Q: What does r2SCAN give for trigonal Er₂O₂Se (erbium oxyselenide) (P-3m1)?
A: The electronic contribution to the dielectric constant is 5.09, the phonon contribution to the static permittivity is 8.03, the n is 2.26, the double refraction is 0.003, the R (below Eg) is 0.149 and the electronic polarizability is 11.4 Å³ per formula unit.

Task: estimate the r2SCAN+rVV10 result for monoclinic Tl₂CaCeS₄ (P2/m).
Answer: effective mass of electrons 18.00 m₀